Computed values

r2SCAN run on YbCuAl2 (R-3m) finished: percentage change in lattice constant a for a volume change of 1% = 0.36, linear strain along c (%) per 1% increase in volume = 0.28
SevenNet-0 (machine-learned potential) run on SrSbPO6 (P312) finished: lowest zone-center optical phonon frequency (negative if imaginary) = 124.6 cm^-1